Simulation summary

orthorhombic CuY$_2$Ge$_3$ [No. 69] by r2SCAN => states at the Fermi level 0.26 per eV per atom
cubic Pd$_6$AcRbO$_8$ [No. 200] by r2SCAN => states at the Fermi level 0.16 per eV per atom
NbV2B [Cmcm] by r2SCAN => states at the Fermi level 0.68 per eV per atom
rhombohedral SnZnPd₄Sc₂ [#166] by r2SCAN => states at the Fermi level 0.34 per eV per atom
cubic IrCo$_2$Si [No. 216] by r2SCAN => states at the Fermi level 0.56 per eV per atom
orthorhombic GaInCu$_6$ [No. 25] by r2SCAN => states at the Fermi level 0.31 per eV per atom
Mg3AgSn2 [P4/mmm] by r2SCAN => states at the Fermi level 0.41 per eV per atom
monoclinic Ga$_2$Pt$_8$Ta [No. 12] by r2SCAN => states at the Fermi level 0.68 per eV per atom
tetragonal InPt$_2$Sc [No. 123] by r2SCAN => states at the Fermi level 0.41 per eV per atom
rhombohedral Mn$_3$CuO$_8$ [No. 166] by r2SCAN+U+rVV10 => states at the Fermi level 0.18 per eV per atom
Ti4Sb2P [Pbam] by r2SCAN => states at the Fermi level 0.80 per eV per atom
orthorhombic GaPt$_5$Ni$_6$ [No. 71] by r2SCAN => states at the Fermi level 1.07 per eV per atom